First-principles data

formula & space group & method & result \\
\hline
Li2NiBN & Cmcm & PBE & unit cell volume 207.4 Å³; number of atoms in the cell 20 \\
copper tantalum telluride & P-43m & r²SCAN+rVV10 & unit cell volume 205.5 Å³; number of atoms in the cell 8; volume per atom 25.69 Å³ \\
Cd3Hg2ZnTe6 & P3m1 & Stillinger-Weber (force field) & unit cell volume (12 atoms) 394.1 Å³ \\
Mg3ICl5 & P31m & r²SCAN+D3(BJ) & unit cell volume 222.7 Å³; number of atoms in the cell 9 \\
bismuth uranate & Pca21 & r²SCAN & unit cell volume 551.9 Å³; number of formula units Z 4; volume per atom 15.33 Å³ \\
PtPd & I41/amd & MACE-MPA-0 (machine-learned potential) & unit cell volume (8 atoms) 123.7 Å³; volume per atom 15.46 Å³ \\
Cs2Li2HfO4 & P42/mcm & HSE06 & unit cell volume 348.1 Å³; number of atoms in the cell 18 \\
(PBrCl3)(I3) & P21/m & r²SCAN+D4 & unit cell volume 608.0 Å³; number of formula units Z 2 \\